DFT results

r2SCAN meta-GGA predicts that orthorhombic calcium stannate has a frequency of the strongest Raman-active phonon of 362 1/cm, a percent of the area under the Raman spectrum due to the strongest band of 37, a scattering efficiency of the strongest Raman-active phonon of 67 ×10⁻⁹ per cm per sr, a Raman efficiency (total) of 180 ×10⁻⁹ per cm per sr and an average electronic dielectric constant of 3.94.